Simulation summary

Q: What does HSEsol give for VSn in Cmmm?
A: The cell volume V is 227.2 Å³ and the number of atoms in the cell is 12.

Task: estimate the r2SCAN+rVV10 result for BaSrBiInSeS<sub>4</sub> in Cmc2<sub>1</sub>.
Answer: cell volume V 963.0 Å³, number of atoms in the cell 36 and volume per atom 26.75 Å³

Task: estimate the HSE06 result for TiNbC in Cm.
Answer: cell volume V 240.4 Å³ and number of atoms in the cell 18

Task: estimate the r2SCAN result for EuGaPO<sub>4</sub> in P2<sub>1</sub>/m.
Answer: cell volume V 230.7 Å³ and number of formula units Z 2

Task: estimate the PBEsol result for AuCu2Cl3 in P3m1.
Answer: cell volume V (Z = 2) 237.6 Å³

Q: What does PBEsol give for KAg<sub>3</sub>HfSe<sub>4</sub> in P-43m?
A: The cell volume V (Z = 1) is 260.0 Å³.

Q: What does r2SCAN give for Sr<sub>3</sub>Co<sub>3</sub>O<sub>8</sub> in P-3?
A: The cell volume V (Z = 1) is 186.6 Å³ and the volume per atom is 13.33 Å³.

Q: What does PET-OMat-S (machine-learned potential) give for HfZrS4 in Pc?
A: The cell volume V is 241.2 Å³, the number of atoms in the cell is 12 and the volume per atom is 20.10 Å³.

Q: What does RPBE+D3 give for CdZnSi<sub>2</sub>O<sub>6</sub> in R3?
A: The cell volume V (hexagonal axes) is 312.2 Å³ and the number of formula units Z is 3.

Task: estimate the MACE-MPA-0 (machine-learned potential) result for Na<sub>2</sub>O in P6<sub>3</sub>mc.
Answer: cell volume V (6 atoms) 90.85 Å³ and volume per atom 15.14 Å³

Q: What does r2SCAN+rVV10 give for AuSn<sub>4</sub>As<sub>3</sub> in R3m?
A: The cell volume V (hexagonal axes) is 724.6 Å³, the number of formula units Z is 3 and the volume per atom is 30.19 Å³.

Task: estimate the PET-OMat-S (machine-learned potential) result for Pd4Si in Cmmm.
Answer: cell volume V 155.5 Å³ and number of formula units Z 2